YPdAg4 in R3m was studied in DFT (r2SCAN), where its lowest Γ-point phonon frequency excluding acoustic modes (imaginary reported as negative) equals 41.22 cm^-1. Mg₃Si₄O₁₂ in Cc was studied in r2SCAN+rVV10, where its energy above hull (E_hull) equals 118 meV per atom, its cohesion energy equals 5.93 eV/atom and its volumetric mass density equals 2.74 g/cm3. ZrMnLi₂Se₄ in P2/m (FM) was studied in DFT (r2SCAN), where its net magnetization equals 0.62 μB/atom. Pd₂CoMn in C2/m was studied in DFT (LDA), where its atomic volume equals 12.9 Å^3/atom. Within r2SCAN+U, perovskite TiNdO₃ is found to have a bulk/shear modulus ratio of 2.68, a P-wave velocity V_P of 6.50 km s⁻¹, a v_t of 3.24 km s⁻¹, a mean sound velocity v_m of 3.64 km s⁻¹, a T_D of 469 K and a minimum lattice contribution to the thermal conductivity of 1.4 W/m·K. Within DFT (r2SCAN), the (10-11) surface of Nb5Si3 in P63/mcm is found to have a work function of 3.88 eV. Within DFT-PBEsol, AlHfSr₂O₆ in Fm-3m is found to have a lowest Γ-point phonon frequency excluding acoustic modes (imaginary reported as negative) of 57.62 cm^-1, an electron-phonon coupling strength λ of 0.149 and an electron mean free path at 300 K of 6.788 nm. Ce at the La position (CeLa) in glassy O-La (40 at.% La, balance O) (site-averaged, E_F at VBM, μ from fcc Ce and dhcp La) was studied in DFT (r2SCAN) (remark: the same calculation in HSE06 failed its lab check; a learned potential made the glass; a lower structure may be missing), where its defect formation enthalpy in charge state -1 equals 3.38 eV.